DFT results

- orthorhombic Pd3As2P4 (No. 61): DFT-r2SCAN unit cell volume (Z = 4) 630.4 Å³, volume per atom 17.51 Å³